Computed values

r²SCAN+rVV10 gives PbAg2Cs2Br6 (C2/m, No. 12) an average electron effective mass of 0.39 m₀. r²SCAN+rVV10 gives La4FeBi2 (I4/mmm) an elastic shear modulus of 28.9 GPa, a tensile modulus of 73.7 GPa, a Poisson coefficient of 0.27, a density ρ of 7.80 g cm⁻³, a K of 54.4 GPa and a universal anisotropy index A^U of 0.26.